Computed values

We ran BEEF-vdW on hafnium pentatelluride (Cmcm) and found that its unit-cell volume (Z = 4) is 867.2 Å³.